Computed values

NiO (R-3m); PBEsol+SOC; largest on-site spin moment 1.261 μ_B; maximum magnitude of the site-projected orbital moment 0.123 μ_B [measured: ordered moment = 1.8 μB (NaCl type, rhombohedrally distorted, for Ni)]
cubic In5 Se8 (F-43m); r2SCAN+rVV10; distance between the nearest indium and selenium atoms 2.60 Å
trigonal ordered Cd0.25Zn0.75O (P3m1); r²SCAN; distance between the nearest zinc and oxygen atoms 1.94 Å; distance between the nearest cadmium and oxygen atoms 2.14 Å
tetragonal Au2 S4 Sr1 (I41/a), temperature: 600 K; r²SCAN; lattice contribution to the thermal conductivity 3.9 W/m·K; κ_lat without phonon-isotope scattering 3.9 W/m·K; lattice thermal conductivity at a grain size of 100 nm 2.4 W/m·K; lattice thermal diffusivity αL 2.2 mm²/s; volumetric heat capacity at constant volume 1.78 MJ/(m³ K); heat-capacity-weighted anharmonic linewidth-to-frequency ratio in percent 2.1
monoclinic Ca1 Pb1 Sr2 Te4 (P2/m), +1.5% [001] uniaxial strain; r²SCAN; static εr 17.7
cubic Co1 Fe15 (Pm-3m); r²SCAN; mass density 8.00 g/cm3; E_compound − E_competing phases 3 meV atom⁻¹; atomisation energy per atom 4.70 eV atom⁻¹; DOS(EF) 0.70 per eV per atom
TiNiP (Pnma); r²SCAN; temperature coefficient of resistance (TCR) at 300 K 0.39 % per K; ρ(77 K) 9.2 uOhm cm; lowest 8 nm nanowire resistivity among the three axes at 300 K 78 uOhm cm; current-weighted carrier mean free path ℓ (300 K) 2.5 nm; Drude relaxation time at 300 K 12 fs; Wiedemann–Franz electronic thermal conductivity at 300 K 8.5 W/m·K
monoclinic Bi1 In2 Sb1 Te4 (P2/m), Se_{Te} (next to 2 Bi, 3 In and 1 Sb), site fraction 1/16; GGA-PBEsol (remark: doubtful); ΔE_sub -0.23 eV
orthorhombic Cu1 La4 Rh3 (Pmm2); r²SCAN; calculated VBM–CBM gap 0.00 eV
tetragonal Ag1 F6 Pd1 Rh1 (P42nm); r²SCAN; ΔE_hull 41 meV atom⁻¹; atomisation energy per atom 3.47 eV atom⁻¹; mass density 5.63 g/cm3
rhombohedral S2 Se1 Zn3 (R3m); GGA-PBEsol; lowest q = 0 optical phonon frequency ν_opt (minus sign if imaginary) 36.39 cm⁻¹; directionally averaged lattice thermal conductivity κL at 300 K 15.33 W/m·K; κL (⊥ c, 300 K) 17.16 W/m·K; lattice thermal conductivity in the c direction at 300 K 11.66 W/m·K; direction-averaged lattice contribution to the thermal conductivity at 300 K with every element isotopically pure 15.98 W/m·K
monoclinic Bi7 O18 Ta3 (C2/m); r²SCAN; elastic stiffness C44 61.6 GPa; elastic stiffness C55 45.0 GPa; elastic stiffness C66 44.4 GPa; elastic stiffness C15 39.9 GPa; elastic stiffness C25 19.1 GPa; elastic stiffness C35 15.1 GPa